## Al<sub>4</sub>EuPdSi<sub>2</sub> (space group No. 123)
r2SCAN meta-GGA results
volume of the unit cell (Z = 1): 145.1 Å³

## AlMoPt<sub>2</sub> (space group No. 25)
MACE-MPA-0 (machine-learned potential) results
volume of the unit cell: 59.99 Å³
number of formula units Z: 1

## CoPtNi2Si4 (space group Pm)
DFT (PBEsol) results
volume of the unit cell (8 atoms): 100.5 Å³

## Ga4NAs2Sb (space group I-4)
r2SCAN meta-GGA results
volume of the unit cell (16 atoms): 329.5 Å³

## CuNi<sub>4</sub>O<sub>5</sub> (space group No. 2)
r²SCAN+U results
volume of the unit cell (20 atoms): 184.4 Å³

## MnSO4 (space group Cmcm)
PET-OMat-S (machine-learned potential) results
volume of the unit cell (24 atoms): 303.1 Å³

## NOTiV (space group No. 123)
r2SCAN meta-GGA results
volume of the unit cell: 38.08 Å³
number of atoms in the cell: 4
volume per atom: 9.520 Å³

## ordered Ga<sub>0.5</sub>Al<sub>0.5</sub>Sb (space group No. 156)
DFT (PBEsol) results
volume of the unit cell (4 atoms): 115.8 Å³

## Cd<sub>4</sub>PdSr (space group No. 216)
r2SCAN meta-GGA results
volume of the unit cell: 536.1 Å³
number of formula units Z: 4

## C<sub>18</sub>H<sub>16</sub>O<sub>6</sub> (space group No. 2)
r²SCAN+rVV10 results
volume of the unit cell: 363.2 Å³
number of formula units Z: 1

## Ba3Mg2Zn (space group P4/mmm)
DFT (PBEsol) results
volume of the unit cell: 219.2 Å³
number of atoms in the cell: 6

## Cu3Au-type PbPt<sub>3</sub>
r²SCAN+rVV10 results
volume of the unit cell: 68.17 Å³
number of formula units Z: 1

## Se<sub>10</sub>Sn<sub>2</sub>TaTi<sub>2</sub> (space group No. 12)
r²SCAN+D3(BJ)-ATM results
volume of the unit cell (30 atoms): 729.8 Å³
volume per atom: 24.33 Å³

## AlGa<sub>2</sub>P<sub>2</sub>Sb (space group No. 44)
r2SCAN meta-GGA results
volume of the unit cell: 276.3 Å³
number of formula units Z: 2
volume per atom: 23.02 Å³

## Ba<sub>2</sub>CrNbO<sub>6</sub> (space group No. 225)
MS1 results
remark: not the ground state
volume of the unit cell: 526.9 Å³
number of formula units Z: 4

## B2 AlPd
r2SCAN meta-GGA results
volume of the unit cell: 28.42 Å³
number of atoms in the cell: 2

## CuK<sub>3</sub>Sb<sub>2</sub> (space group No. 14)
r2SCAN meta-GGA results
volume of the unit cell (48 atoms): 1723 Å³
volume per atom: 35.89 Å³

## Ga<sub>2</sub>Se<sub>3</sub>TeTl<sub>2</sub> (space group No. 156)
DFT-LDA results
volume of the unit cell: 219.3 Å³
number of formula units Z: 1

## CdHg<sub>2</sub>S<sub>6</sub>Zn<sub>3</sub> (space group No. 156)
vdW-DF-cx results
volume of the unit cell: 272.6 Å³
number of atoms in the cell: 12

## TiTaN (space group P4/nmm)
r2SCAN meta-GGA results
volume of the unit cell: 75.95 Å³
number of formula units Z: 2

## LaO<sub>3</sub>Sr<sub>2</sub> (space group No. 164)
r2SCAN meta-GGA results
volume of the unit cell (6 atoms): 102.5 Å³
volume per atom: 17.08 Å³

## BrScTe (space group No. 59)
r²SCAN+D4 results
volume of the unit cell (Z = 2): 184.0 Å³
volume per atom: 30.67 Å³

## AlB3N4 (space group Pmm2)
PET-OMAD-S+D3(BJ) (machine-learned potential) results
volume of the unit cell: 76.68 Å³
number of formula units Z: 1

## CdSnTe<sub>4</sub>Zn<sub>2</sub> (space group No. 42)
SevenNet-l3i5 (machine-learned potential) results
volume of the unit cell (32 atoms): 1118 Å³

## Ta (space group Im-3m)
r2SCAN meta-GGA results
volume of the unit cell (2 atoms): 36.22 Å³

## CaCr<sub>2</sub>Ga<sub>2</sub>O<sub>7</sub> (space group No. 15)
PBE+U results
volume of the unit cell: 693.6 Å³
number of atoms in the cell: 48

## Pb2TeCl2 (space group P-3m1)
DFT (PBEsol) results
volume of the unit cell: 151.8 Å³
number of formula units Z: 1
volume per atom: 30.37 Å³

## rock-salt NTb
B3LYP results
volume of the unit cell (8 atoms): 122.7 Å³

## ordered SnS<sub>0.5</sub>Se<sub>1.5</sub> (space group No. 2)
rVV10 results
volume of the unit cell (12 atoms): 321.4 Å³
volume per atom: 26.78 Å³

## Cl<sub>2</sub>F<sub>2</sub>RbSc (space group No. 123)
DFT (PBEsol) results
volume of the unit cell (Z = 1): 137.0 Å³

## CoMg<sub>2</sub>Sn (space group No. 194)
r2SCAN meta-GGA results
volume of the unit cell (Z = 2): 144.6 Å³

## Al<sub>2</sub>CoIr (space group No. 123)
DFT (PBE) results
volume of the unit cell: 50.86 Å³
number of formula units Z: 1
volume per atom: 12.71 Å³